Calculated properties

AlMnVC (P-3m1, trigonal); r2SCAN; mean Bader charge (V) 1.02 e; mean Bader charge (Mn) 0.53 e; mean Bader charge (Al) 0.00 e; mean Bader charge (C) -1.56 e
Pt2LaBaAs2 (P-3m1, trigonal); r2SCAN; reflectance (450 nm) 28 %; reflectance (550 nm) 34 %; reflectance (633 nm) 44 %; reflectance (650 nm) 45 %
Pd8TaTi2 (C2/m, monoclinic); r2SCAN; energy of formation -0.5 eV per atom
ordered MoSe0.5S1.5 (P-6m2, hexagonal), S vacancy defect, Wyckoff site 2g, x = 0, y = 0, z = 0.31; r2SCAN+rVV10 with HSE06 band edges; unpaired electrons (charge 0) 0.00; unpaired electrons (charge -1) 1; unpaired electrons (charge -2) 0.00
V2MoN3 (P-62m); r2SCAN; bulk modulus 361 GPa
WVB2 (Pmc21, orthorhombic); r2SCAN; electrons per atom (filled shells, V 3d) 3.9; band centre from the Fermi level (filled shells, V 3d) -2.96 eV; electrons per atom (filled shells, W 5d) 4.9; band centre from the Fermi level (filled shells, W 5d) -4.12 eV; electrons per atom (filled shells, B 2p) 2.6; band centre from the Fermi level (filled shells, B 2p) -5.49 eV
Ni5Cu5Ti2 (Pmma, orthorhombic), m/n superlattice, m = 2, n = 2; r2SCAN; mean distance from Cu to its 12 nearest neighbours 2.563 Å
film of fcc Cu(100) on cubic ZnS(100); r2SCAN+rVV10 with HSE06 band edges (remark: this method failed a lab check: a barrier's change between two metals on one substrate); electron barrier 1.95 eV; hole barrier 1.46 eV [expt.: Cu on ZnS: Schottky barrier for electrons = 1.75 eV (300 K, n-type)]
rhombohedral TiNb3O6(10-11)/β-Ba2TiO4(10-1); r2SCAN+rVV10; work of separation 1.74 J/m²; shortest distance across 1.83 Å; interface dipole 1.23 eV
LuI3 (R-3, rhombohedral); HSE06; computed band gap 3.9 eV [expt.: band gap = 4.2 eV]
zircon-type YAsO4, substitutional Mg impurity at the Y site, under the most favorable growth conditions for the defect; r2SCAN with HSE06 band edges (remark: further charges may be stable); formation energy with Fermi level in mid gap 0.99 eV
Mn4As3 (C2/m), (100) surface, ending in Mn over As; r2SCAN; mean surface energy 1.11 J/m²; mean tensile surface stress averaged over directions -0.4 N/m
Au3Ca2Si (Cm, monoclinic); r2SCAN; field gradient Vzz (Si) 1.65 ×10²¹ V/m²; field gradient's asymmetry (Si) 0.68
InZn2PN4 (Pmn21, orthorhombic), temperature: 300, mass of: In, mass: 65.4; Boltzmann equation in r2SCAN, with In's mass set to 65.4; mean lattice thermal conductivity at 300 K by the Boltzmann equation in r2SCAN, with one element's mass changed 30.38 W/(m K); lattice thermal conductivity in its best direction at 300 K by the Boltzmann equation in r2SCAN, with one element's mass changed 33.48 W/(m K); lattice thermal conductivity in its worst direction at 300 K by the Boltzmann equation in r2SCAN, with one element's mass changed 26.04 W/(m K); ratio of the best direction's lattice thermal conductivity to the worst's at 300 K by the Boltzmann equation in r2SCAN, with one element's mass changed 1.29; mean lattice thermal conductivity with one isotope of each element at 300 K by the Boltzmann equation in r2SCAN, with one element's mass changed 31.67 W/(m K); mean width of the phonons, as a share of their frequency, at 300 K by the Boltzmann equation in r2SCAN, with one element's mass changed 0.81 %
Nb4TaC4 (I4/m, tetragonal); r2SCAN; mean interband ε2 from 800 to 2500 nm 38
ZnLa2Ca2 (Cmcm, orthorhombic); BLYP (remark: doubtful: it includes the strain energy of another functional's geometry); energy of formation -0.1 eV per atom
VNb3S6 (0001) surface (P6322, hexagonal), V-terminated, with 3 S beneath; r2SCAN; work function 2.9 eV
NiGeSe (P21/c, monoclinic); r2SCAN; volume 17 Å³ per atom
ordered Mg1.5Zn1.5As2 (Cm, monoclinic); HSE06; computed least direct gap 1.01 eV; computed band gap with spin-orbit coupling 0.95 eV
In3Ga3N4As2 (Cm), neutral In vacancy (next to 1 As and 3 N), 36-atom cell, from the pure elements; SevenNet-l3i5 (machine-learned potential); defect formation energy 0.1 eV
tilasite (CaMgAsO4F), substitutional Li impurity at the Mg site; r2SCAN with HSE06 band edges (remark: further charges may be stable); unpaired electrons (charge 0) 1; unpaired electrons (charge -1) 0.00
orthorhombic Cu2GeSe3; r2SCAN; energy of formation -0.3 eV per atom [expt.: formation enthalpy = -173.9 kJ/mol (298 K, EMF)]
Ir2Rh9Ni (P4/mmm, tetragonal); r2SCAN; mean Bader basin volume (Ni) 10.5 Å³; mean Bader basin volume (Rh) 13.6 Å³; mean Bader basin volume (Ir) 15.2 Å³
4H-SiC (P63mc, hexagonal), Ge–vacancy complex (Ge_Si–Vac_Si); HSE06 (remark: Ge_Si–v_Si can rearrange into a lower defect; v_Si(-4) may not be converged; v_Si can rearrange into a lower defect); binding energy (positive if they attract) (Fermi level at the conduction band's bottom) -0.09 eV